trigonal HfN6V2Zr3 (P-3m1, No. 164); GGA-PBE (remark: doubtful); unit cell volume: 135.8 Å³; number of formula units Z: 1; volume per atom: 11.32 Å³